First-principles data

compound	theory	remark	harmonic heat capacity (100 K) [J/(g K)]	harmonic heat capacity (150 K) [J/(g K)]	harmonic heat capacity (200 K) [J/(g K)]	harmonic heat capacity (250 K) [J/(g K)]	harmonic heat capacity (300 K) [J/(g K)]	harmonic heat capacity (400 K) [J/(g K)]
amorphous Ge19Te47S34	r²SCAN+rVV10	a learned potential made the glass	0.196	0.233	0.254	0.266	0.274	0.282